monoclinic In5GaP6 (C2); HSE06; unit-cell parameter a: 13.02 angstrom; lattice parameter b: 5.826 angstrom; unit-cell parameter c: 8.245 angstrom; ρ: 4.642 g/cm3; average distance from each atom to its closest neighbor: 2.479 angstrom; lattice angle β of the conventional cell: 108.4 degrees
orthorhombic ScAu2In2 (Pmmn); r2SCAN; bare intraband plasma frequency ħω_p: 4.17 eV; lowest bare plasma energy over all polarisations: 2.05 eV; lowest bulk plasmon energy: 11.14 eV; quasi-static Q_LSPR (−ε1/ε2) at 633 nm: 0.14; solar absorptance of an opaque sample: 39 %; daylight transmittance of a 10 nm film: 19 %
Pb2ZrTiO6 (R3m); r2SCAN; energy above the convex hull: 31 meV per atom; cohesive energy: 5.92 eV/atom; ρ: 7.97 g/cm3; formation enthalpy with spin-orbit coupling: -2.550 eV/atom
Na2Mg2US6 (C2/m); r2SCAN; mean Bader charge on sodium atoms: 0.87 e; mean Bader charge on magnesium atoms: 1.71 e; mean Bader charge on uranium atoms: 2.22 e; mean Bader charge on sulfur atoms: -1.23 e